formula & space group & method & result \\
\hline
Sn3Te & I-4 & PET-OMAD-S (machine-learned potential) & unit cell volume 898.1 Å³; number of atoms in the cell 32 \\
MgAl3GeN5 & P21 & r2SCAN meta-GGA & unit cell volume 872.0 Å³; number of atoms in the cell 80 \\
Cr6Pt & C2/m & r2SCAN meta-GGA & unit cell volume 565.3 Å³; number of atoms in the cell 42; volume per atom 13.46 Å³ \\
ScMnBe & Imma & r2SCAN meta-GGA & unit cell volume (12 atoms) 179.4 Å³ \\
Zn4Se3S & P-43m & Stillinger-Weber (force field) & unit cell volume 176.7 Å³; number of formula units Z 1 \\
α-scandium & - & revPBE & unit cell volume (2 atoms) 50.88 Å³; volume per atom 25.44 Å³ \\
Fe5Pt4Pd & P4/mmm & GGA-PBEsol & unit cell volume 133.8 Å³; number of formula units Z 1 \\
Mn5B2Si & I4/mcm & r2SCAN meta-GGA & unit cell volume (Z = 4) 324.5 Å³; volume per atom 10.14 Å³ \\